Simulation summary

Calculations on TaNbRu4Cu2 (space group I4/mmm) with DFT-r2SCAN yield a unit cell volume of 223.9 Å³ and a number of formula units Z of 2.
With DFT-r2SCAN, we obtain for Sc4As3Se (space group Pm-3m) a unit cell volume of 163.3 Å³ and a number of formula units Z of 1.
With r2SCAN+rVV10, we obtain for PtSe5SF2 (space group P1) a unit cell volume (9 atoms) of 197.6 Å³.
With r2SCAN+D4, we obtain for wurtzite-stannite Cu2CdGeS4 (space group Pmn21) a unit cell volume (16 atoms) of 312.5 Å³.
With DFT-r2SCAN, we obtain for InAl3Ga12Sr2Ba2 (space group I4mm) a unit cell volume (40 atoms) of 897.8 Å³.
With DFT-r2SCAN, we obtain for Nb7Co6 (space group R-3m) a unit cell volume (hexagonal axes) of 549.9 Å³, a number of atoms in the cell of 39 and a volume per atom of 14.10 Å³.
Calculations on InY3S6 (space group R3) with DFT-PBEsol yield a unit cell volume (hexagonal axes, 30 atoms) of 719.3 Å³.
With DFT-r2SCAN, we obtain for Ga12CuY3 (space group P4/mmm) a unit cell volume (Z = 1) of 293.0 Å³.
With DFT-r2SCAN, we obtain for LiRuWO6 (space group R3) a unit cell volume (hexagonal axes, 27 atoms) of 296.2 Å³.
With PET-OMat-S (machine-learned potential), we obtain for CoPtPdNi (space group Pmmm) a unit cell volume of 53.20 Å³ and a number of formula units Z of 1.
Calculations on RuPtCu2Al8 (space group C222) with MACE-MPA-0 (machine-learned potential) yield a unit cell volume of 370.5 Å³ and a number of atoms in the cell of 24.
With MACE-MPA-0+D3(BJ) (machine-learned potential), we obtain for lime (CaO) a unit cell volume of 109.6 Å³, a number of formula units Z of 4 and a volume per atom of 13.70 Å³.